Task: estimate the r2SCAN+rVV10 result for aluminum silicon oxynitride glass (Al0.6Si0.4O1.504N0.131) (remark: a learned potential made the glass).
Answer: mass density (ρ) 2.85 g/cc

Task: estimate the r2SCANh result for Ti9SiO20 in I-4.
Answer: calculated density 3.92 g/cc

Task: estimate the r²SCAN result for NiCu3Se4 in I-42m.
Answer: calculated density 5.89 g/cc

Q: What does a learned potential give for Al0.71Si0.29O1.65 glass?
A: The mass density (ρ) is 2.707 g/cc, the atomic density is 80.412 atoms/nm³ and the mean cation coordination number is 4.294.

Task: estimate the r²SCAN result for ZrHfO4 in P2_1/c.
Answer: calculated density 7.27 g/cc, ΔE vs. competing phases 52 meV atom⁻¹ and E_coh 7.62 eV per atom

Q: What does r²SCAN give for Fe5O8 in Cmc2_1?
A: The calculated density is 4.96 g/cc, the ΔE vs. competing phases is 58 meV atom⁻¹ and the E_coh is 5.11 eV per atom.

Task: estimate the r2SCAN+rVV10 result for In0.49Mg0.28Sn0.17Al0.06O1.45 glass (remark: a learned potential made the glass).
Answer: mass density (ρ) 5.811 g/cc, E 120.133 GPa, mean cation coordination number 5.384, bond length averaged over all bonds 2.099 Å and ΔE_f -2.120 eV per atom

Task: estimate the r²SCAN result for AgPd4La in Cmmm.
Answer: calculated density 9.84 g/cc, ΔE vs. competing phases 20 meV atom⁻¹, E_coh 4.43 eV per atom and density of states at the Fermi energy 0.43 per eV per atom

Task: estimate the r²SCAN result for Al5Ni3Zr2 in R3m.
Answer: calculated density 5.59 g/cc, ΔE vs. competing phases 44 meV atom⁻¹, E_coh 4.96 eV per atom and density of states at the Fermi energy 0.44 per eV per atom

Q: What does r²SCAN give for Ti10Ge3Sb3 in P-62m?
A: The calculated density is 6.33 g/cc.

Q: What does r²SCAN give for ZnCo2W in Fm-3m?
A: The calculated density is 12.37 g/cc, the ΔE vs. competing phases is 69 meV atom⁻¹, the E_coh is 4.68 eV per atom and the density of states at the Fermi energy is 0.21 per eV per atom.

Q: What does a learned potential give for amorphous Si76La18Y6 oxide?
A: The mass density (ρ) is 3.152 g/cc, the atomic density is 66.888 atoms/nm³ and the mean cation coordination number is 4.615.

Task: estimate the r²SCAN result for Ta8Cd in I4/mmm.
Answer: calculated density 15.77 g/cc, average nearest-neighbor distance 2.843 Å, unit-cell parameter a 9.775 Å, c 3.438 Å and mean Cd-site bond distance (CN = 8) 2.915 Å

Task: estimate the r2SCAN+rVV10 result for CdBeTe2 in Pna21.
Answer: calculated density 5.63 g/cc, ΔE vs. competing phases 18 meV atom⁻¹ and E_coh 3.03 eV per atom

Q: What does r2SCAN+rVV10 give for Si0.68Zr0.17Al0.15O1.93 glass (remark: a learned potential made the glass)?
A: The mass density (ρ) is 2.781 g/cc, the E is 71.544 GPa, the mean cation coordination number is 4.275, the bond length averaged over all bonds is 1.735 Å and the ΔE_f is -3.084 eV per atom.

Q: What does GGA-PBEsol give for SrMnF6 in P312?
A: The calculated density is 3.493 g/cc, the average nearest-neighbor distance is 1.888 Å, the unit-cell parameter a is 5.300 Å, the c is 5.013 Å and the mean Sr-site bond distance (CN = 6) is 2.417 Å.
In experiments on SrMnF6 (BaGeF6 type, R-3m), the density is 4.43 g/cm³ (powder, X-ray density).